Calculated properties

r²SCAN+rVV10 run on C4H14Br2N2 [P21/c] finished: dE_g/dP = 158 meV/GPa, computed dE_g/d ln V = -2.42 eV, computed hydrostatic deformation potential of the lowest direct gap (dE/d ln V) = -2.68 eV, B = 15.3 GPa
HSE06 run on LiAcCd2O4 [Cmcm] finished: computed band gap = 2.7 eV